Computed values

1. La₃Pd₄Ga₄ (space group Immm): r2SCAN meta-GGA net magnetic moment 0.00 μB per formula unit
2. skutterudite LaOs₄Sb₁₂: r2SCANh net magnetic moment 0.69 μB/formula unit